First-principles data

DFT (PBEsol) gives rock-salt HfB (Fm-3m) a cell volume (8 atoms) of 109.9 Å³. DFT (PBEsol) predicts that HfNb3Ru2Zn2 (I4mm, no. 107) has a unit cell volume of 256.1 Å³ and a number of formula units Z of 2. DFT (PBEsol) gives Ru2FeV (Fm-3m, no. 225) a unit cell volume of 206.3 Å³ and a number of atoms in the cell of 16. PET-OMAD-S (machine-learned potential) gives Al2B2N3Sb (Amm2, no. 38) a conventional cell volume of 226.4 Å³, a number of formula units Z of 2 and a volume per atom of 14.15 Å³. DFT-LDA gives KAg2PS4 (I-42m, no. 121) a unit cell volume (16 atoms) of 335.7 Å³. HSEsol+SOC predicts that C14 ZrAl2 has a cell volume of 207.0 Å³ and a number of formula units Z of 4. r2SCAN+rVV10 predicts that tetragonal Bi4Ti3O12 has a unit cell volume (38 atoms) of 470.4 Å³. hybrid DFT (HSE06) gives FeBr2 (P-3m1, no. 164) a conventional cell volume of 88.20 Å³ and a number of formula units Z of 1. DFT (r2SCAN) predicts that Pt3Cd2 (C2/m) has a unit cell volume of 166.5 Å³ and a number of atoms in the cell of 10. DFT (r2SCAN) predicts that SrPb2Te3 (P-3m1, no. 164) has a unit cell volume (Z = 1) of 216.0 Å³. DFT (r2SCAN) predicts that Fe4Pt5Zn (C2/m, no. 12) has a unit cell volume of 280.0 Å³, a number of formula units Z of 2 and a volume per atom of 14.00 Å³. DFT (PBEsol) predicts that Ag6TeSe6 (R-3m, no. 166) has a cell volume V (hexagonal axes) of 911.8 Å³, a number of formula units Z of 3 and a volume per atom of 23.38 Å³. r2SCANh predicts that YScN2 (R-3m, no. 166) has a unit cell volume (hexagonal axes) of 155.4 Å³ and a number of formula units Z of 3. DFT (r2SCAN) predicts that HfPdAl (P-62m, no. 189) has a volume of the unit cell (9 atoms) of 155.8 Å³ and a volume per atom of 17.31 Å³. DFT (r2SCAN) predicts that M-fergusonite LuNbO4 has a conventional cell volume (Z = 4) of 284.6 Å³ and a volume per atom of 11.86 Å³. PET-OMAD-S (machine-learned potential) predicts that NbW (Cmmm, no. 65) has a volume of the conventional unit cell of 66.02 Å³, a number of formula units Z of 2 and a volume per atom of 16.51 Å³. MACE-MPA-0 (machine-learned potential) predicts that GaIn3O6 (Cm, no. 8) has a unit cell volume of 259.4 Å³, a number of atoms in the cell of 20 and a volume per atom of 12.97 Å³. GAM gives μ-Nb7Co6 a unit cell volume (hexagonal axes) of 559.6 Å³ and a number of atoms in the cell of 39. PET-MAD-S 1.6 (machine-learned potential) predicts that Lu6AuCd (Pm-3, no. 200) has a conventional cell volume (Z = 1) of 197.7 Å³ and a volume per atom of 24.71 Å³. DFT (r2SCAN) gives ScBN2 (R-3m, no. 166) a unit cell volume (hexagonal axes, 12 atoms) of 140.9 Å³ and a volume per atom of 11.74 Å³. DFT (PBEsol) predicts that Fe6IrSi (R-3m, no. 166) has a cell volume (hexagonal axes) of 274.0 Å³, a number of formula units Z of 3 and a volume per atom of 11.42 Å³. PBE0 gives LaZrSbO6 (P312, no. 149) a unit cell volume (9 atoms) of 130.0 Å³. r2SCAN+rVV10 gives CsYMnS3 (Cmcm) a volume of the unit cell (Z = 4) of 653.0 Å³ and a volume per atom of 27.21 Å³. BEEF-vdW predicts that CdZn5 (P-62m, no. 189) has a unit cell volume of 103.2 Å³ and a number of atoms in the cell of 6.